Calculated properties

r2SCAN shifted to the HSE06 gap + SOC predicts that BiCuOSe (P4/nmm) has a refractive index at long wavelengths of 3.68, an electronic permittivity of 13.5, a refractive index at 589 nm of 3.69, a birefringence at long wavelengths of 0.224, a birefringence at 589 nm of 0.338 and an onset of direct absorption at 1 per μm of 0.91 eV.
r2SCAN+U predicts that Zn2CoF6 (P-421m) has an energy of formation of -2.52 eV/atom.
r2SCAN with HSE06 band edges predicts that Zr on Y's site in Y3ScO6 (Ia-3) (in the growth that favours it most) has a formation energy with Fermi level at valence band top (charge +1) of -4.36 eV and a formation energy with Fermi level at valence band top (charge -1) of 5.52 eV.
DFT (r2SCAN) predicts that Fe2CoPt6 (Fmmm) has a site moments (Fe) of 3.43 μB and a site moments (Co) of 2.19 μB.
DFT (r2SCAN) gives La3Ni2Zn2 (C2/m, no. 12) a field gradient Vzz (Ni) of 6.63 ×10²¹ V/m², a field gradient's asymmetry (Ni) of 0.85, a quadrupole coupling size (Ni) of 26.0 MHz, a highest NQR line (Ni) of 14.5 MHz, a field gradient Vzz (Zn) of -5.86 ×10²¹ V/m² and a field gradient's asymmetry (Zn) of 0.59.
r2SCAN+rVV10 predicts that Nd5Zn4Cl2 (I4/mmm) (remark: 4f moments left out; the magnetic order is undecided) has a net moment of 0.04 μB/atom.
PET-OMat-S (machine-learned potential) gives In3Se2S2 (C2/m, no. 12) (-3% biaxial strain parallel to (001)) a lowest optical phonon at the zone centre (negative if imaginary) of 50.83 cm⁻¹.
DFT (r2SCAN) predicts that Nd2O2Te (I4/mmm) (at 600 K) has a frequency below which heat is carried in 100 nm grains (50%) of 85 cm-1 and a frequency below which heat is carried in 100 nm grains (90%) of 404 cm-1.
DFT (r2SCAN) gives La2NiPt3In2 (P3m1) a states at the Fermi level per eV per atom of its element (La 5d) of 0.51, a states at the Fermi level per eV per atom of its element (La 4f) of 0.076, a states at the Fermi level per eV per atom of its element (Ni 3d) of 0.42, a states at the Fermi level per eV per atom of its element (Pt 5d) of 0.16, a states at the Fermi level per eV per atom of its element (In 5s) of 0.046 and a states at the Fermi level per eV per atom of its element (In 5p) of 0.58.
DFT (r2SCAN) gives Ti3VAl2C2 (P3m1, no. 156) a mean Bader basin volume (Ti) of 9.9 Å³, a mean Bader basin volume (V) of 10.8 Å³, a mean Bader basin volume (Al) of 20.7 Å³ and a mean Bader basin volume (C) of 12.2 Å³.
DFT (r2SCAN) predicts that Ta4GaC2S (P-6m2, no. 187) has a field gradient Vzz (Ga) of -13.5 ×10²¹ V/m², a field gradient's asymmetry (Ga) of 0.00, a quadrupole coupling size (Ga) of 55.8 MHz, a highest NQR line (Ga) of 27.9 MHz, a field gradient Vzz (C) of 0.29 ×10²¹ V/m² and a field gradient's asymmetry (C) of 0.00.
DFT (r2SCAN) gives YWFe11 (Imm2, no. 44) an electrons per atom (filled shells, Y 4d) of 2.4, a band centre from the Fermi level (filled shells, Y 4d) of -2.31 eV, an electrons per atom (filled shells, W 5d) of 5.1, a band centre from the Fermi level (filled shells, W 5d) of -2.95 eV, an electrons per atom (filled shells, Fe 3d) of 6.7 and a band centre from the Fermi level (filled shells, Fe 3d) of -2.49 eV.